DFT results

According to r2SCAN meta-GGA, As2Cu2KNa3 (Pm) has a conventional cell volume of 180.8 Å³ and a number of formula units Z of 1.